Simulation summary

- monoclinic Bi<sub>4</sub>Pb<sub>7</sub>Se<sub>13</sub> in C2/m: HSE06 with spin-orbit coupling where it matters, at 300 K electron density-of-states effective mass (HSE06) 0.24 m₀
- tetragonal AlTe<sub>2</sub>Tl in I4/mcm: HSE06 with spin-orbit coupling where it matters, at 300 K electron density-of-states effective mass (HSE06) 0.42 m₀